DFT (r2SCAN) gives KZr2(AsO4)3 in R-3c a bulk modulus (K) of 105 GPa. PET-OMat-S (machine-learned potential) gives the (100) surface of NaAcPb2S4 in I4/mmm (5.9 Å film) a surface energy σ of 0.21 J/m2. r²SCAN+rVV10 predicts that SnGeO2 in Pc has an a-axis length of 4.892 Å, a unit-cell edge length b of 5.460 Å, a cell parameter along the c axis of 5.158 Å, a density of 5.385 g/cm3, a mean nearest-neighbour (NN) spacing of 1.961 Å and a conventional unit cell angle β of 91.49 degrees. DFT (r2SCAN) predicts that BaGd<sub>2</sub>O<sub>4</sub> in Pnma, no. 62 has a m*<sub>DOS</sub> (electrons) of 0.80 m₀, a N<sub>C</sub> (300 K) of 1.8e+19 cm^-3, a gap to the next-higher conduction band in the same spin channel of 0.34 eV, an effective hole mass of 5.7 m₀, a DOS effective mass m*<sub>DOS</sub> (holes) of 5.8 m₀ and an effective DOS N<sub>v</sub> (T = 300 K) of 3.5e+20 cm^-3. hybrid DFT (HSE06) predicts that the Y<sub>Ge</sub>-V<sub>O</sub> complex in alpha-quartz GeO<sub>2</sub> (remark: Y_Ge can rearrange into a lower defect) has an E<sub>b</sub> (positive means attraction) for Fermi energy at mid-gap of 2.22 eV and an E<sub>b</sub> (positive means attraction) for neutral pair from neutral constituents of 2.19 eV. r²SCAN with spin–orbit coupling predicts that BeGeAs2 in I-42d (remark: The undoped crystal's own electrons and holes change the coefficient by 10 μV/K or more up to 10¹⁸ per cm³ at 900 K, and the second set's often at heavier doping and lower temperature too. Those values hang on the gap, and on giving electrons and holes the same relaxation time. r2SCAN usually makes a gap too narrow. HSE06 gives these bands a gap of 1.19 eV) has a S (undoped, τ ∝ 1/DOS, 600 K) of 19 μV K⁻¹ and a S (undoped, τ ∝ 1/DOS, 900 K) of 19 μV K⁻¹. DFT (r2SCAN) predicts that CaPd<sub>2</sub>Zn<sub>2</sub> in I4/mmm, no. 139 has an energy width ΔE of the hyperbolic window of 0.00 eV and a mean imaginary dielectric constant ε₂ due to interband transitions at wavelengths of 800 to 2500 nm of 42. HSE06 with spin–orbit coupling predicts that the AlGaN (87.5% Al)/InGaN (6.25% In) heterojunction grown on GaN(0001) has a conduction-band offset (In<sub>0.0625</sub>Ga<sub>0.9375</sub>N minus Al<sub>0.875</sub>Ga<sub>0.125</sub>N) of -1.290 eV, a calculated E<sub>g</sub>(Al<sub>0.875</sub>Ga<sub>0.125</sub>N) of 4.799 eV and a calculated E<sub>g</sub>(In<sub>0.0625</sub>Ga<sub>0.9375</sub>N) of 2.962 eV. hybrid DFT (HSE06) gives KTcBrCl6 in C2 a calculated direct gap E<sub>g</sub>^dir of 2.89 eV. PET-OMat-S (machine-learned potential) gives V<sub>4</sub>C in I4<sub>1</sub>/amd, no. 141 a c<sub>44</sub> of 81.57 GPa, an isotropic Poisson ratio (VRH) of 0.336, a polycrystalline longitudinal sound velocity of 7.351 km s⁻¹, a polycrystalline shear wave velocity of 3.652 km s⁻¹ and a Debye temperature from elastic constants of 534.1 K. DD-RSH-CAM gives N<sub>O</sub> in Ca<sub>3</sub>In<sub>2</sub>Si<sub>3</sub>O<sub>12</sub> in Ia-3d, no. 230 (remark: further charges may be stable) a (+2/+1) double donor level above the valence band of 2.76 eV, a (+2/+1) double donor level below the conduction band of 4.77 eV, a (+1/0) donor level above the valence band of 3.25 eV and a (+1/0) donor level below the conduction band of 4.28 eV. MACE-MPA-0 (machine-learned potential) gives ScSnO2 in R-3m a c<sub>44</sub> of 26.06 GPa, an isotropic Poisson ratio (VRH) of 0.299, a polycrystalline longitudinal sound velocity of 5.644 km s⁻¹, a polycrystalline shear wave velocity of 3.022 km s⁻¹ and a Debye temperature from elastic constants of 406.5 K.